Task: estimate the derived from Berry phases for the Born charges (r²SCAN+U) result for TiTa2O6 (space group P42/mnm).
Answer: largest principal component of the Born dynamical charge on tantalum 9.71 e